According to optB86b-vdW, PtIr3Mo4 [Cmm2, No. 35] has a unit cell volume (Z = 2) of 237.7 Å³ and a volume per atom of 14.86 Å³.